- As2La3S in P-3m1: GGA-PBEsol conventional cell volume 163.1 Å³, number of atoms in the cell 6, volume per atom 27.18 Å³
- Sr2CuRuO6 in P4/mbm: r²SCAN unit cell volume 235.8 Å³, number of formula units Z 2
- zirconium rhodium silicide Zr4RhSi in P4/mcc: r²SCAN volume of the conventional unit cell 235.7 Å³, number of formula units Z 2, volume per atom 19.64 Å³
- CuIn2AsTe2 in F222: r²SCAN cell volume V 713.1 Å³, number of atoms in the cell 24
- Br6HNb in P-1: r2SCAN+rVV10 cell volume V 224.4 Å³, number of atoms in the cell 8
- V-Ru-Au compound VRuAu in P4/nmm: r²SCAN volume of the unit cell 89.04 Å³, number of atoms in the cell 6, volume per atom 14.84 Å³
- calcium nickel copper phosphide CaNiCuP2 in I-4m2: r²SCAN unit-cell volume (Z = 2) 146.3 Å³, volume per atom 14.63 Å³
- Mn2Hf3Ta2O13 in Cm: GGA-PBE unit-cell volume (40 atoms) 554.4 Å³
- B20 GeRu: revPBE+D3 cell volume 111.3 Å³, number of formula units Z 4
- LiCuCl2 in R-3m: r²SCAN volume of the conventional unit cell (hexagonal axes, Z = 3) 249.5 Å³
- indium aluminum nitride In3AlN4 in P3m1: r2SCAN+rVV10 unit cell volume 113.7 Å³, number of formula units Z 1
- gold tin antimonide AuSnSb7 in P3m1: r²SCAN conventional cell volume 261.6 Å³, number of formula units Z 1
- CsCN3H4 in Pnma: r²SCAN volume of the conventional unit cell (36 atoms) 406.1 Å³
- cobalt boride Co3B2 in Pmmn: r²SCAN cell volume (80 atoms) 664.8 Å³, volume per atom 8.310 Å³
- Fe3Pd5 in Cmmm: r²SCAN volume of the conventional unit cell 225.1 Å³, number of atoms in the cell 16
- NbRbS2Se in Cc: r2SCAN+rVV10 unit cell volume (20 atoms) 540.4 Å³, volume per atom 27.02 Å³
- N2S3O in Cc: r2SCAN+D3(BJ) volume of the unit cell (Z = 4) 431.7 Å³, volume per atom 17.99 Å³
- zinc-blende GeSi: r²SCAN unit cell volume 171.7 Å³, number of formula units Z 4, volume per atom 21.47 Å³
- IrPt5 in C2/m: r²SCAN volume of the unit cell (Z = 2) 181.3 Å³
- Mg(BC4N4)2·6H2O in P-1: r2SCAN+rVV10 unit cell volume (74 atoms) 862.1 Å³, volume per atom 11.65 Å³
- nickel indium carbide NiIn4C2 in P21/m: r²SCAN volume of the conventional unit cell 1055 Å³, number of formula units Z 8
- Au-Al compound Au2Al in P-62m: EAM (force field) (remark: doubtful: it relaxed to a cell whose proportions differ from the given one's by over 8%) conventional cell volume 154.8 Å³, number of formula units Z 3
- CrB-type ScSi in Cmcm: GGA-PBE cell volume V 145.4 Å³, number of formula units Z 4
- TaTiCo5Ru in Pmm2: GGA-PBEsol unit cell volume (8 atoms) 94.90 Å³
- In4GaN2Sb3 in R3m: r²SCAN unit cell volume (hexagonal axes) 758.1 Å³, number of atoms in the cell 30
- V-Al-Sn compound V12AlSn3 in Fm-3: SevenNet-l3i5 (machine-learned potential) cell volume V 958.9 Å³, number of atoms in the cell 64
- Ag-Al compound AgAl3 in Pm-3m: r2SCAN+rVV10 unit cell volume (4 atoms) 65.48 Å³
- Ti-Rh-Al compound TiRh2Al in P4/mmm: GGA-PBE unit cell volume (4 atoms) 57.22 Å³
- Ge6N11Y3 in P4bm: HSE volume of the conventional unit cell 538.4 Å³, number of formula units Z 2
- Ta-Ni-Cu compound TaNi5Cu2 in I4/mmm: r²SCAN unit-cell volume 183.4 Å³, number of atoms in the cell 16
- Ir-Co-Rh compound Ir2Co3Rh in Pmm2: PET-OMat-S (machine-learned potential) unit cell volume 76.31 Å³, number of atoms in the cell 6
- Sn in P63/mmc: GGA-PBEsol conventional cell volume 278.7 Å³, number of atoms in the cell 8